Calculated properties

PET-OMAD-S+D3(BJ) (machine-learned potential) predicts that a 2D sheet of Sb8Se5STe6 (#1) (thickness of 2 layers) has a cleaving energy of 0.76 J/m^2.

rVV10 predicts that a 2D sheet of BN (#187) (1L) has a cleaving energy of 0.40 J/m^2.

r²SCAN+D3(BJ)-ATM gives a 2D sheet of TiPBr (#156) (thickness of 3 layers) a cleaving energy of 0.34 J/m^2.

PBE+D3(BJ) predicts that a sheet of Bi2Sb2STe5 (Pm) (3 layers) has a cleaving energy of 0.41 J/m^2.

PET-OMat-S+D3(BJ) (machine-learned potential) predicts that a 2D sheet of beta-GaSe (1L) has a cleaving energy of 0.29 J/m^2.

CHGNet 0.3.0+D3(BJ) (machine-learned potential) predicts that a sheet of W2S3Te (Pmc21) (2 layers) has a cleaving energy of 0.55 J/m^2.

PBE+D3(BJ) predicts that a 2D sheet of BiSbTe3 (#160) (thickness of 2 layers) has a cleaving energy of 0.47 J/m^2.

PBE+D3(BJ) gives a sheet of Janus PtSSe (P3m1) (1 layer) a cleaving energy of 0.65 J/m^2.